Calculated properties

compound  method  remark  result
Au₃Zn/AlN (0001) interface  r2SCAN with HSE06 band edges  this method failed its lab check  Schottky barrier height for electrons 2.28 eV; Schottky barrier height for holes 3.33 eV
GdSi on ZnTe(001)  r2SCAN with HSE06 band edges  this method failed a lab check: a barrier's change between two contacts on one III–V crystal; this method failed a lab check: a barrier's change between two nitrides or other such compounds on Si or Ge; 4f levels left out  Schottky barrier height for electrons 1.00 eV; Schottky barrier height for holes 0.96 eV
Ru₂P/3C-SiC (001) interface  r2SCAN with HSE06 band edges  this method failed its lab check  Schottky barrier height for electrons 0.58 eV; Schottky barrier height for holes 1.65 eV
HfB₁₂ (100)/La₂SiO₅ (100)  r2SCAN+rVV10 with HSE06 band edges  this method failed a lab check: a barrier's change between two metals on one substrate  Schottky barrier height for electrons 2.44 eV; Schottky barrier height for holes 3.80 eV
Al (111)/1L-SnSe₂ junction  r2SCAN+rVV10 with HSE06 band edges  the sheet didn't stay whole; this method failed a lab check: a barrier's change between two contacts, against spectra  Schottky barrier height for electrons 0.56 eV; Schottky barrier height for holes 0.875 eV
Fd-3m HfMo2(110) on R-3m NaInSe2(01-12)  r2SCAN+rVV10 with HSE06 band edges  this method failed a lab check: a barrier's change between two metals on one substrate  Schottky barrier height for electrons -0.0642 eV; Schottky barrier height for holes 1.85 eV
Al (111)/BaCu₂Se₂ (001)  r2SCAN+rVV10 with HSE06 band edges  this method failed a lab check: a barrier's change between two metals on one substrate  Schottky barrier height for electrons 1.05 eV; Schottky barrier height for holes 0.639 eV
CuZn (110)/1L-SnS₂ junction  r2SCAN+rVV10 with HSE06 band edges  the sheet didn't stay whole; this method failed a lab check: a barrier's change between two contacts, against spectra  Schottky barrier height for electrons 0.816 eV; Schottky barrier height for holes 1.647 eV
Ti₃Ga/6H-SiC (0001) interface  r2SCAN with HSE06 band edges  this method failed its lab check  Schottky barrier height for electrons 0.74 eV; Schottky barrier height for holes 2.17 eV
WP₂/β-Ga₂O₃ (100) interface  r2SCAN with HSE06 band edges  this method failed its lab check  Schottky barrier height for electrons 1.59 eV; Schottky barrier height for holes 2.60 eV
R-3m PdCoO2(0001) on R3m InGaZnO4(11-20)  r2SCAN+rVV10 with HSE06 band edges  this method failed a lab check: a barrier's change between two metals on one substrate  Schottky barrier height for electrons 0.279 eV; Schottky barrier height for holes 2.71 eV
Ni (111)/1L-phosphorene junction  r2SCAN+rVV10 with HSE06 band edges  the sheet didn't stay whole; this method failed a lab check: a barrier's change between two contacts, against spectra  Schottky barrier height for electrons 0.551 eV; Schottky barrier height for holes 0.966 eV
Hf₂Si/Ga₂AsP (110) interface  r2SCAN with HSE06 band edges  this method failed its lab check  Schottky barrier height for electrons 0.76 eV; Schottky barrier height for holes 1.05 eV
GaN/a-Al₀.₅Si₀.₅O₀.₇N₀.₇ interface  r2SCAN with hybrid band edges  a learned potential made the glass; this method failed a lab check: barrier for electrons  E_c(insulator) - E_c(semiconductor) 2.63 eV
Pb (110)/CaPtF₆ (112̄0), coincidence cell 2  r2SCAN+rVV10 with HSE06 band edges  this method failed a lab check: a barrier's change between two metals on one substrate  Schottky barrier height for electrons 1.72 eV; Schottky barrier height for holes 2.93 eV
TiSi/Si (111) interface, with interfacial In  r2SCAN with HSE06 band edges  this method failed its lab check  Schottky barrier height for electrons 0.51 eV; Schottky barrier height for holes 0.61 eV
YIr₂ (110)/trigonal SiO₂ (101̄0)  r2SCAN+rVV10 with HSE06 band edges  this method failed a lab check: a barrier's change between two metals on one substrate  Schottky barrier height for electrons 3.61 eV; Schottky barrier height for holes 4.26 eV
CrPt₃/6H-SiC (0001) interface  r2SCAN with HSE06 band edges  this method failed its lab check  Schottky barrier height for electrons 1.72 eV; Schottky barrier height for holes 1.18 eV
Ag (110)/InGa₃N₄ (010) [wurtzite (11-20)]  r2SCAN+rVV10 with HSE06 band edges  this method failed a lab check: a barrier's change between two metals on one substrate  Schottky barrier height for electrons 0.439 eV; Schottky barrier height for holes 1.75 eV
monolayer ZrSe2 on Ti(10-10)  r2SCAN+rVV10 with HSE06 band edges  the sheet didn't stay whole; this method failed a lab check: a barrier's change between two contacts, against spectra  Schottky barrier height for electrons 0.561 eV; Schottky barrier height for holes 0.482 eV
I4/mmm VNi3(001) on Cmcm NaAlF4(010)  r2SCAN+rVV10 with HSE06 band edges  this method failed a lab check: a barrier's change between two metals on one substrate  Schottky barrier height for electrons 2.20 eV; Schottky barrier height for holes 7.09 eV
P-6m2 WN(10-10) on I4/mmm PbF4(001)  r2SCAN+rVV10 with HSE06 band edges  this method failed a lab check: a barrier's change between two metals on one substrate  Schottky barrier height for electrons -0.0426 eV; Schottky barrier height for holes 3.80 eV
TaAs₂ (201̄)/AlInP₂ (100) [zincblende (110)]  r2SCAN+rVV10 with HSE06 band edges  this method failed a lab check: a barrier's change between two metals on one substrate  Schottky barrier height for electrons 0.76 eV; Schottky barrier height for holes 1.42 eV
HfH₂/Ge (111) interface  r2SCAN with HSE06 band edges  this method failed its lab check  Schottky barrier height for electrons 0.55 eV; Schottky barrier height for holes 0.10 eV